compound, space group, theory, result
intermetallic HfIn2, Cmmm, PET-OMat-S (machine-learned potential), unit-cell volume (12 atoms) 266.6 Å³
Au3SnBiSb (gold tin bismuth antimonide), Cmcm, DFT-r2SCAN, cell volume 577.2 Å³; number of atoms in the cell 24; volume per atom 24.05 Å³
PbMnF6 (lead manganese fluoride), R-3m, DFT-r2SCAN, cell volume (hexagonal axes) 304.6 Å³; number of atoms in the cell 24
cinnabar HgTe, -, PET-OMat-S+D3(BJ) (machine-learned potential), conventional cell volume 182.6 Å³; number of formula units Z 3
Cs3Sb2Br9, P-3m1, SCAN, cell volume (Z = 1) 529.5 Å³
Br1 Cl5 K6, P2/m, DFT-PBE, cell volume 394.9 Å³; number of atoms in the cell 12
intermetallic NiAu2CuSn2, Immm, SevenNet-l3i5 (machine-learned potential), unit cell volume 221.2 Å³; number of atoms in the cell 12; volume per atom 18.43 Å³
wurtzite GaN, P63mc, RPBE, unit-cell volume (Z = 2) 49.63 Å³
B2 YZn, -, BLYP, unit cell volume 47.27 Å³; number of formula units Z 1
L12 Ni3Fe, Pm-3m, DFT-PBEsol, unit-cell volume (Z = 1) 42.38 Å³
CdH2, P42/mnm, DFT-PBEsol, unit cell volume 68.44 Å³; number of atoms in the cell 6
Pd6AlSb (palladium aluminum antimonide), Amm2, DFT-PBEsol, volume of the conventional unit cell (48 atoms) 721.9 Å³
CsTl2NbTe3Se, Cm, DFT-PBEsol, unit cell volume (16 atoms) 576.3 Å³
TiBr2 (titanium bromide), Fm-3m, DFT-PBE, unit-cell volume (Z = 4) 296.7 Å³
intermetallic TaNbBi2, Cm, PET-OMat-S (machine-learned potential), cell volume V 373.6 Å³; number of atoms in the cell 16
S5 Sb2 Si1, P-1, r2SCAN+rVV10, volume of the conventional unit cell (Z = 8) 1642 Å³